First-principles data

Compound & Symmetry & Theory & Relative width of the superconducting gap distribution on the Fermi surface (r2SCAN functional) [%] & Coherence length ξ of the defect-free superconductor [nm] & Intrinsic London penetration depth calculated with r²SCAN [nm] & Twice the first moment of the Eliashberg function α²F(ω) in r2SCAN [meV²] & Logarithmic average phonon frequency ω_log in r2SCAN [meV] \\
\hline
Cu4Se5S & Pmmn, no. 59 & DFT (r2SCAN) & 34 & 88 & 84 & 136 & 10.0 \\